Calculated properties

## Ti5As2S (Pbam)
r²SCAN results
S 3p electron count per atom (filled states): 4.5
sulfur 3p band centre (filled states only, Fermi level at zero): -6.31 eV

## monoclinic Mn<sub>21</sub>Ga<sub>2</sub>C<sub>6</sub> (C2, no. 5)
r²SCAN results
C 2p electron count per atom (filled states): 3.6
carbon 2p band centre (filled states only, Fermi level at zero): -4.92 eV

## triclinic C<sub>24</sub>H<sub>24</sub>FeN<sub>6</sub>O<sub>2</sub>S<sub>2</sub> (P-1, no. 2)
r2SCAN+rVV10 results
N 2p electron count per atom (filled states): 3.4
mean energy of the filled nitrogen 2p states measured from the valence band edge: -5.65 eV
H 1s electron count per atom (filled states): 0.6
mean energy of the filled hydrogen 1s states measured from the valence band edge: -7.44 eV
Fe 3d electron count per atom (filled states): 6.1
mean energy of the filled iron 3d states measured from the valence band edge: -3.20 eV

## tetragonal TaMoIr<sub>2</sub> (P4/mmm, no. 123)
r²SCAN results
Ta 5d electron count per atom (filled states): 3.9
tantalum 5d band centre (filled states only, Fermi level at zero): -2.95 eV
Mo 4d electron count per atom (filled states): 5.2
molybdenum 4d band centre (filled states only, Fermi level at zero): -2.70 eV
Ir 5d electron count per atom (filled states): 7.9
iridium 5d band centre (filled states only, Fermi level at zero): -3.33 eV

## BaPdAlSi2 (I-4m2)
r²SCAN results
Ba 5p electron count per atom (filled states): 5.9
barium 5p band centre (filled states only, Fermi level at zero): -13.12 eV
Pd 4d electron count per atom (filled states): 9.3
palladium 4d band centre (filled states only, Fermi level at zero): -3.40 eV
Al 3p electron count per atom (filled states): 2.2
aluminum 3p band centre (filled states only, Fermi level at zero): -4.33 eV

## CsPmCdSe3 (Cmcm)
r2SCAN+rVV10 results
Cs 5p electron count per atom (filled states): 6.0
mean energy of the filled cesium 5p states measured from the valence band edge: -7.82 eV
Pm 5d electron count per atom (filled states): 1.9
Cd 4d electron count per atom (filled states): 10
mean energy of the filled cadmium 4d states measured from the valence band edge: -8.02 eV
Se 4p electron count per atom (filled states): 4.9

## orthorhombic LaFe<sub>4</sub>Si (Cmmm, no. 65)
r²SCAN results
Si 3p electron count per atom (filled states): 3.3
silicon 3p band centre (filled states only, Fermi level at zero): -3.54 eV

## monoclinic Tl<sub>3</sub>AgNp<sub>2</sub>S<sub>6</sub> (C2/m, no. 12)
r2SCAN+rVV10 results
Np 5f electron count per atom (filled states): 3.9
mean energy of the filled neptunium 5f states measured from the valence band edge: -1.00 eV
S 3p electron count per atom (filled states): 4.5
mean energy of the filled sulfur 3p states measured from the valence band edge: -2.49 eV

## orthorhombic YPt<sub>2</sub>Si (Cmcm, no. 63)
r²SCAN results
Y 4d electron count per atom (filled states): 2.2
yttrium 4d band centre (filled states only, Fermi level at zero): -2.99 eV
Pt 5d electron count per atom (filled states): 9.0
platinum 5d band centre (filled states only, Fermi level at zero): -3.82 eV
Si 3p electron count per atom (filled states): 2.9
silicon 3p band centre (filled states only, Fermi level at zero): -4.50 eV

## trigonal Zr<sub>3</sub>SnCN (P-3m1, no. 164)
r²SCAN results
C 2p electron count per atom (filled states): 3.3
carbon 2p band centre (filled states only, Fermi level at zero): -3.30 eV
N 2p electron count per atom (filled states): 4.1
nitrogen 2p band centre (filled states only, Fermi level at zero): -5.19 eV

## cubic Pb<sub>7</sub>SnTe<sub>8</sub> (Fm-3m, no. 225)
r2SCAN+rVV10 results
Pb 6s electron count per atom (filled states): 1.9
mean energy of the filled lead 6s states measured from the valence band edge: -8.01 eV
Pb 6p electron count per atom (filled states): 1.8
Sn 5s electron count per atom (filled states): 1.9
mean energy of the filled tin 5s states measured from the valence band edge: -6.20 eV
Sn 5p electron count per atom (filled states): 1.9

## orthorhombic TlMnScSe<sub>3</sub> (Cmcm, no. 63)
r2SCAN+rVV10 results
Tl 6s electron count per atom (filled states): 1.9
mean energy of the filled thallium 6s states measured from the valence band edge: -4.60 eV
Tl 6p electron count per atom (filled states): 1.0
Mn 3d electron count per atom (filled states): 5.4
mean energy of the filled manganese 3d states measured from the valence band edge: -2.73 eV
Sc 3d electron count per atom (filled states): 1.7